Computed values

| Compound | Symmetry | Method | Remark | Result |
|---|---|---|---|---|
| Au5FePtRu | No. 25 | HSE06 hybrid DFT | another spin order may be lower | total magnetic moment 6.03 μB/formula unit |
| Ca2O3Zr | No. 1 | r2SCAN meta-GGA | - | total magnetic moment 0.00 μB per formula unit |
| Li3Al | I4/mmm | DFT (PBEsol) | - | total spin moment 0.00 μB per formula unit |
| S2SeZn3 | No. 156 | HSE06 hybrid DFT | - | total magnetic moment per formula unit 0.00 μB |
| Al3Au2Hf3Ir | No. 156 | r2SCAN meta-GGA | - | magnetic moment 0.00 μB/formula unit |
| Ga2MgS2Se2 | No. 166 | HSE06+D3 | - | magnetic moment 0.00 μB per formula unit |
| CuMn2NiSb2 | No. 115 | DFT (PBEsol) | - | magnetic moment 8.52 μB per formula unit |
| BaHfN2 | No. 129 | DFT (PBEsol) | - | magnetic moment 0.00 μB per formula unit |